According to DFT-r2SCAN, lanthanum fluorocarbonate [P-62m] has a per-atom electron population of the occupied O(2p) states of 4.7, an O 2p-band center vs. VBM (occupied states) of -3.02 eV, a per-atom electron population of the occupied F(2p) states of 5.4 and a F 2p-band center vs. VBM (occupied states) of -3.82 eV.
At the DFT-r2SCAN level, Sr3Zn3Al8 [Immm] shows an avg. Bader vol. (Sr) of 18.8 Å^3, an avg. Bader vol. (Zn) of 22.3 Å^3 and an avg. Bader vol. (Al) of 21.8 Å^3.
According to DFT-r2SCAN, a (10-10)-oriented CoNb3S6 surface [P6_322] (half a plane of Nb2S4 termination above CoNb2S4) has a sphere-integrated magnetisation of the outermost cobalt atoms of 1.69 μ_B.
At the BEEF-vdW level, Nb2Co3Ge [P6_3/mmc] (remark: doubtful: it includes the strain energy of another functional's geometry) shows a formation energy of -0.27 eV per atom.
At the DFT-r2SCAN level, the AlGaN2(000-1)/HfZn2 interface shows an interfacial energy σ of -0.35 J m⁻².
According to DFT-r2SCAN, K2SrAcO4 [P2/m] has a density of states at the Fermi energy of 0.47 per eV per atom.
According to DFT-r2SCAN, Nb2NiIr [P4/mmm] (remark: metallic, and in good metals electrons carry most of the heat) has a ratio of bulk modulus to shear modulus of 2.88, a speed of longitudinal sound waves of 5.36 km/s, a sound velocity vT (shear mode) of 2.61 km/s, an average sound velocity of 2.94 km/s, a TD of 355 K and a κ_min of 0.97 W/(m K).
At the r²SCAN+rVV10 level, B-C-N glass (21 at.% C and 18 at.% N, balance B, 2.033 g/cc) (remark: a learned potential made the glass) shows a glass-limit thermal conductivity at room temperature from Cahill's formula of 1.7 W/(m K), a Cahill–Pohl κ_min(T → ∞) of 2.9 W/(m K), a longitudinal sound speed cL of 11.0 km/s and a vT of 6.36 km/s.
At the DFT-r2SCAN level, a (100)-oriented ZnMnO2 surface [Pmn2_1] shows a surface energy per unit area of 1.11 J m⁻².
At the DFT-PBEsol level, SrNi2As [R-3m] shows a formation energy of -0.49 eV per atom.
At the DFT-r2SCAN level, W [Im-3m] (-0.5% uniaxial strain along [111]) shows a ρph(300 K) in the ab plane of 4.986 μΩ·cm, a phonon-limited electrical resistivity ρc at room temperature of 4.937 μΩ·cm, an electron-phonon coupling parameter of 0.254 and an electron mean free path at room temperature of 19.57 nm. Measurements on unstrained W (Im-3m) find a resistivity of 5.65 μΩ cm (bulk), a resistivity of 5.5 μΩ cm (293 K) and an electron–phonon coupling constant of 0.26 (femtosecond pump-probe reflectivity).
At the DFT-r2SCAN level, Ag3As11 [Cm] (-2% biaxial strain in the (001) plane) shows a volume of 24.4 A^3/atom.
At the DFT-r2SCAN level, FeHf on amorphous Al2O3 (remark: a learned potential made the glass; this method failed a lab check: effective work function on HfO₂) shows an effective work function of 3.71 eV.
According to DFT-r2SCAN, BiGaTeO6 [P-31c] has a formation energy of -1.49 eV per atom.
According to DFT-HSE06, C on Al's site next to a vacancy of Al in alpha-Al2O3 [R-3c] (remark: the host may rearrange around C_Al–v_Al(-7); C_Al–v_Al(-7) may not be converged; the host may rearrange around C_Al(-3); v_Al can rearrange into a lower defect) has an Eb (C_Al (q = -3) + V_Al (q = -3) + e⁻ ⇌ (C_Al–V_Al) (q = -7), energy released on pairing) of -1.41 eV.
According to DFT-r2SCAN, cotunnite-type lead fluoride has a calculated smallest same-k valence-to-conduction gap with SOC of 4.63 eV. In experiments on PbF2 (cubic, Fm-3m), the band gap is 5.0 eV.
According to SCAN, ScGa2AlN4 [I-4] (remark: doubtful: it includes the strain energy of another functional's geometry) has a formation energy of -1.09 eV per atom.
According to DFT-r2SCAN, Heusler ScNi2Ga has a bulk elastic modulus of 147 GPa.
According to r²SCAN+rVV10, Rb2NaLiO2 [Ibam] has a minimum Li–O interatomic distance of 2.12 Å, a minimum Na–O interatomic distance of 2.31 Å and a minimum Rb–O interatomic distance of 2.74 Å.
At the DFT-r2SCAN level, BeGaAlSe4 [I-4] shows a mean phonon frequency ⟨ω⟩ for Be atoms of 449 1/cm, a mean phonon frequency ⟨ω⟩ for Ga atoms of 178 1/cm, a mean phonon frequency ⟨ω⟩ for Al atoms of 313 1/cm and a mean phonon frequency ⟨ω⟩ for Se atoms of 155 1/cm.
At the DFT-PBEsol level, ScAlN2 [Pmc21] shows a cell parameter a of 3.408 Å, a lattice parameter b of 6.120 Å and a lattice parameter c of 4.455 Å.
At the DFT-HSE06 level, PtZnC4N4 [P42/mcm] shows a calculated largest gap near EF of 5.507 eV and a calculated ε(lowest unoccupied) − ε(highest occupied) of 5.507 eV.
At the DFT-HSE06 level, Sr3Mg2As2Te2 [R-3m] shows a calculated direct gap Eg^dir of 2.53 eV and a calculated E_gap with SO coupling of 1.81 eV.
At the DFT-r2SCAN level, BiAlSe3 [Ama2] (remark: signs depend on the cell's orientation) shows a second-order nonlinear coefficient d32 of 19.6 pm/V, a second-order nonlinear coefficient d33 of -16.5 pm/V and a second-order nonlinear coefficient d31 of 4.11 pm/V.
At the DFT-r2SCAN level, SrPd3Zn2 [P6/mmm] shows an EFG tensor eigenvalue Vzz for Sr of 3.09 ×10²¹ V/m², an EFG asymmetry (Sr) of 0.00, an absolute value of the nuclear quadrupole coupling constant of strontium of 22.8 MHz, a position of the highest-frequency peak in the strontium NQR spectrum of 3.79 MHz, an EFG tensor eigenvalue Vzz for Pd of -10.9 ×10²¹ V/m² and an EFG asymmetry (Pd) of 0.22.
At the HISS level, Ag4Cl3Br [I-42m] shows a calculated minimum direct band gap of 3.235 eV.
At the DFT-HSE06 level, the point defect Sc_i in magnesium scandium selenide spinel (remark: further charges may be stable) shows a (+3/+2) CTL above the VBM of 1.41 eV, a (+3/+2) CTL below the CBM of 0.62 eV, a (+2/+1) CTL above the VBM of 1.97 eV and a (+2/+1) CTL below the CBM of 0.07 eV.
According to r²SCAN with HSE06 band edges, ZrCu5 on AlP(001) (remark: this method failed its lab check) has an n-type Schottky barrier height of 0.42 eV and a p-type Schottky barrier height of 1.83 eV.
At the r²SCAN+rVV10 level, Cu3Sn(021) (Pmmn) grown on GeSb2Te4(0001) (R-3m) shows a shortest film–substrate distance of 2.69 Å.
According to DFT-r2SCAN, Sr2Pd3AgSb4 [P-4m2] has a DOS at EF with SOC of 0.37 per eV per atom.
At the r²SCAN+SOC level, K2NaCdCl5 [Cmc2_1] shows an energy separation of the spin-split valence bands of 44 meV, a valence-band spin-splitting constant of 0.23 eV Å and a conduction-electron spin splitting of 0.00 meV.
At the DFT-r2SCAN level, the InAlAs2(110)/HfIr3 interface shows an interfacial energy σ of 0.62 J m⁻².